Calculated properties

GeO6Zr2 [P-1] was studied in DFT-r2SCAN, where its cell volume (Z = 4) equals 391.7 Å³. intermetallic PtAu [R-3m] was studied in PET-OMat-S (machine-learned potential), where its cell volume (hexagonal axes, Z = 3) equals 99.88 Å³.